Computed values

- NiRh5Zn4 in P4/mmm: r²SCAN mean Bader basin volume (Ni) 10.2 Å³, mean Bader basin volume (Rh) 15.9 Å³, mean Bader basin volume (Zn) 10.4 Å³
- Cs4Re6(CN)4S9 in P-1, triclinic, (01-1) face, outermost layer N, subsurface N and Cs, from the bulk band edges: r2SCAN+rVV10 surface electron affinity 2.72 eV
- LBO (lithium triborate), on the r2SCAN structure: RPA formation energy -2.63 eV per atom; vs lab value: formation enthalpy = -2335.9 kJ/mol (orthorhombic, 298 K)
- TaRhIr2 in P4/mmm, tetragonal: r²SCAN colour CIELAB (L*) 81, colour CIELAB (a*) -3, colour CIELAB (b*) -2, colour CIELAB (C*) 3